Simulation summary

## LuCo3CuC in P6/mmm
MS-PBEl results
density of states within about 0.4 eV of the Fermi level: 0.768 states/eV per atom

## B2 Cr2 Ir1 in Pnnm, (010) facet, outermost layer B, subsurface Ir
DFT-r2SCAN results
work function: 5.25 eV